DFT results

crystal, space group, system, observed, method, remark, result
CsHSe, "R3m, No. 160", -, -, GGA-PBEsol, -, lowest optical phonon at the zone centre (negative if imaginary) 57.25 cm⁻¹; mean electronic relative permittivity 3.216; long-wavelength refractive index (mean over directions) 1.793; birefringence (extraordinary less ordinary index) -0.104
In3AlN3Sb, P3m1, on the lattice of In3AlN3As, -, PET-OMat-S (machine-learned potential), -, lowest optical phonon at the zone centre (negative if imaginary) 37.77 cm⁻¹
W5AlN6, P3m1, -, -, GGA-PBEsol, -, lowest optical phonon at the zone centre (negative if imaginary) 38.14 cm⁻¹
InO₈ScW₂, "P3̄m1, No. 164", -, -, GGA-PBEsol, -, lowest optical phonon at the zone centre (negative if imaginary) 24.04 cm⁻¹; mean electronic relative permittivity 3.692; long-wavelength refractive index (mean over directions) 1.922; birefringence (extraordinary less ordinary index) -0.091
CaCoP₂Rh, "I4̄m2, No. 119", sheared by +4.5% between the [110] and [001] axes, -, MACE-MPA-0 (machine-learned potential), -, lowest optical phonon at the zone centre (negative if imaginary) 115.9 cm⁻¹
CdKSb, "P6₃/mmc, No. 194", -, -, HSE, -, lowest optical phonon at the zone centre (negative if imaginary) 32.23 cm⁻¹
nickel monosilicide, "Pmmn, No. 59", -, -, GGA-PBEsol, -, lowest optical phonon at the zone centre (negative if imaginary) 180.6 cm⁻¹
tetragonal perovskite potassium niobate, -, +2% [001] uniaxial strain, "unstrained KNbO3 (Amm2): electronic permittivity = 4.5 (single crystal, at 1060 nm, square of refractive index at 1.06 um), refractive index = 2.33 (at 633 nm), size of the birefringence = 0.1478 (single crystal)", GGA-PBEsol, -, lowest optical phonon at the zone centre (negative if imaginary) -51.04 cm⁻¹; mean electronic relative permittivity 5.513; long-wavelength refractive index (mean over directions) 2.348; birefringence (extraordinary less ordinary index) -0.279
CuSnBi, F-43m, -, -, PBEsol+D3(BJ), -, lowest optical phonon at the zone centre (negative if imaginary) 99.35 cm⁻¹
ClF₅Pb₂, "I4mm, No. 107", -, -, SevenNet-0 (machine-learned potential), -, lowest optical phonon at the zone centre (negative if imaginary) -66.81 cm⁻¹
Li₂NaSb, "Fm3̄m, No. 225", -, -, SevenNet-l3i5 (machine-learned potential), -, lowest optical phonon at the zone centre (negative if imaginary) 102.5 cm⁻¹
Hf2AgNi3Al2, P-4m2, -, -, GGA-PBEsol, -, lowest optical phonon at the zone centre (negative if imaginary) 41.02 cm⁻¹
O₅Sc₂Sr₂, "C2/m, No. 12", -, -, GGA-PBEsol, -, lowest optical phonon at the zone centre (negative if imaginary) 100.6 cm⁻¹
GaInSTe, "Pm, No. 6", -2% biaxial strain parallel to (001), -, GGA-PBEsol, -, lowest optical phonon at the zone centre (negative if imaginary) 36.96 cm⁻¹
Zn2ScAl3O8, R-3m, -, -, r2SCAN+D3(BJ)-ATM, -, lowest optical phonon at the zone centre (negative if imaginary) 173.5 cm⁻¹; mean electronic relative permittivity 3.503; long-wavelength refractive index (mean over directions) 1.872; birefringence (extraordinary less ordinary index) 0.069
Fe₂MnPd, "Cmmm, No. 65", -, -, r²SCAN, not the ground state; doubtful, lowest optical phonon at the zone centre (negative if imaginary) 81.53 cm⁻¹